Simulation summary

Compound & Symmetry & System & Functional & Result \\
\hline
C$_{6}$H$_{8}$CuIN$_{2}$ & P2$_{1}$/c & - & r2SCAN+rVV10 & distance between the nearest nitrogen and hydrogen atoms 1.02 angstrom; distance between the nearest hydrogen and carbon atoms 1.08 angstrom; distance between the nearest nitrogen and carbon atoms 1.34 angstrom; shortest C–C distance 1.38 angstrom; distance between the nearest nitrogen and copper atoms 2.01 angstrom; distance between the nearest copper and iodine atoms 2.59 angstrom \\
delafossite copper gallium oxide & - & neutral missing Cu atom, Cu-rich & r2SCAN meta-GGA & unrelaxed defect formation energy 1.38 eV \\
Aurivillius-phase W$_{2}$Bi$_{2}$O$_{9}$ & Pbcn & W antisite on the Bi site & HSE06 hybrid DFT & (+3/+2) level relative to the valence band maximum 2.57 eV; (+3/+2) level's depth below the conduction band minimum 0.99 eV \\
RuPSe & P2$_{1}$/c & at 3 GPa & DFT (PBEsol) & cell volume per atom 15.8 Å3/atom \\